Crystal & Space group & Case & Functional & Result \\
\hline
Ag6 Ga1 In1 Sr2 & C2/m & - & r²SCAN & Drude plasma frequency 3.85 eV; RMS Fermi velocity 6.70 ×10⁵ m/s; ρ0 × λ 23.6 ×10⁻¹⁶ Ω m²; lowest plasma frequency ωp 3.63 eV; ωp,max 4.19 eV; product of bulk resistivity and mean free path (ρ0λ) along the optimal axis 20.1 ×10⁻¹⁶ Ω m² \\
Nb1 Pt6 Rh2 & C2/m & - & r²SCAN & magnetic moment at the Nb site -0.05 μ_B; magnetic moment at the Rh site 0.28 μ_B \\
Ga5 Mg1 Pt1 & P4/mmm & - & r²SCAN & ΔEf -0.26 eV/atom \\
Cu6 Fe2 S12 Sn3 Zn1 & I4̄ & - & r²SCAN & electron density-of-states effective mass 0.32 m_0; effective density of states in the conduction band at 300 K 4.5e+18 cm^-3; separation between the lowest conduction band and the next one of the same spin 0.24 eV; hole mass 5.2 m_0; hole DOS effective mass 3.9 m_0; effective density of states at the valence band edge at 300 K 1.9e+20 cm^-3 \\
Cu5 Fe1 O4 & I4̄m2 & - & HSE & magnetic moment per atom 0.00 Bohr magnetons per atom \\
NaAlF4 & Cmcm & (100) surface, ending in NaAlF4 over NaAlF4, from the bulk band edges & r²SCAN & surface electron affinity χ 0.72 eV \\
InTiIrO6 & P42nm & - & r²SCAN & Ti quadrupolar coupling constant CQ (absolute value) 19.8 MHz; highest NQR transition frequency for Ti 4.13 MHz \\
Cd1 Te3 Zn2 & Cc & - & r2SCAN with spin–orbit coupling & undoped thermopower at 900 K with ∇T along the direction of best electrical conduction -462 μV K⁻¹; intrinsic thermopower along the second most conductive direction at 900 K -471 μV K⁻¹; intrinsic S at T = 900 K along the principal axis with the smallest σ -457 μV K⁻¹ \\
Al1 Fe14 Ti1 & Cmmm & - & r²SCAN & Ti 3d projected DOS at the Fermi level (states/eV per Ti atom) 0.33; Fe 3d projected DOS at the Fermi level (states/eV per Fe atom) 0.46; Al 3p projected DOS at the Fermi level (states/eV per Al atom) 0.31 \\
CH4N5Cl & Cc & - & r2SCAN+rVV10 & C46 -2.5 GPa \\
Ag2 F18 Pd7 & P2₁/c & - & r2SCAN+rVV10 & mean atomic volume 12.6 Å^3/atom \\
Cs1 O2 P1 S1 & P1̄ & absolute temperature 300 K & r2SCAN+rVV10 & phonon frequency below which 50% of the heat is carried 22 1/cm \\